crystal & symmetry & method & result \\
\hline
TiAl2NbCo8 & P3m1, trigonal & SevenNet-l3i5 (machine-learned potential) & unit-cell volume 145.5 Å³; number of formula units Z 1 \\
CoTh3Te2 & C2/m & r2SCAN meta-GGA & cell volume 717.1 Å³; number of formula units Z 4 \\
LiPaBr6 & C2 & r2SCAN+rVV10 & unit-cell volume (Z = 2) 502.2 Å³ \\
Ni2In-type Cu2In & - & WC & unit cell volume (6 atoms) 88.64 Å³ \\
Cs2TeBr4I2 & I4/mmm & r2SCAN meta-GGA & conventional cell volume 737.2 Å³; number of formula units Z 2 \\
LiNbOsSi & F-43m, cubic & DFT-LDA & volume of the conventional unit cell 213.4 Å³; number of atoms in the cell 16; volume per atom 13.33 Å³ \\
In2Sn7 & P-31m, trigonal & r2SCAN meta-GGA & unit cell volume 245.3 Å³; number of formula units Z 1; volume per atom 27.26 Å³ \\
3R-zirconium(II) chloride & - & r2SCAN+rVV10 & conventional cell volume (hexagonal axes, 9 atoms) 192.8 Å³ \\
ZrTiNb & P-6m2 & PET-OMAD-S (machine-learned potential) & unit cell volume (3 atoms) 55.67 Å³ \\
Mg2CdZn2S5 & I-4m2, tetragonal & HSE06 hybrid DFT & unit cell volume (20 atoms) 441.8 Å³ \\
antiperovskite Ti3InN & - & optPBE-vdW & unit cell volume (Z = 1) 74.55 Å³ \\
MgZn2CoF8 & P-1 & r2SCAN meta-GGA & cell volume (12 atoms) 136.5 Å³ \\
half-Heusler NbIrGe & F-43m, cubic & r2SCAN meta-GGA & conventional cell volume 214.6 Å³; number of atoms in the cell 12; volume per atom 17.88 Å³ \\
Cu6AsPO8 & P23, cubic & SevenNet-l3i5 (machine-learned potential) & cell volume V (16 atoms) 184.0 Å³; volume per atom 11.50 Å³ \\
Ba3BiN & Pm-3m & r2SCAN+rVV10 & conventional cell volume 167.5 Å³; number of formula units Z 1; volume per atom 33.50 Å³ \\
SrZn2Sb2 & P-4m2, tetragonal & DFT (PBE) & conventional cell volume (5 atoms) 138.8 Å³; volume per atom 27.76 Å³ \\
MgZnO2 & Pmn21 & rigid-ion Morse (force field) & cell volume 189.5 Å³; number of formula units Z 4 \\
Be3TeSe2 & Cc, monoclinic & r2SCAN+rVV10 & volume of the unit cell (Z = 4) 450.2 Å³ \\
YZr2N3 & I4/mmm, tetragonal & r2SCAN meta-GGA & cell volume 153.6 Å³; number of atoms in the cell 12 \\
BeZnS2 & R3m, rhombohedral & MS2 & unit cell volume (hexagonal axes) 201.5 Å³; number of formula units Z 3 \\
BaSrTi2O6 (BST 50/50) & Fm-3m, cubic & r2SCAN meta-GGA & unit-cell volume (40 atoms) 497.9 Å³; volume per atom 12.45 Å³ \\
PrAlH6 & R-3m, rhombohedral & r2SCAN meta-GGA & volume of the unit cell (hexagonal axes, Z = 3) 218.4 Å³ \\
Y2Ni2O7 & Fd-3m, cubic & HSEsol & unit cell volume 907.3 Å³; number of atoms in the cell 88 \\
In2GaAs2Sb & P3m1 & DFT (PBE) & conventional cell volume 179.4 Å³; number of atoms in the cell 6 \\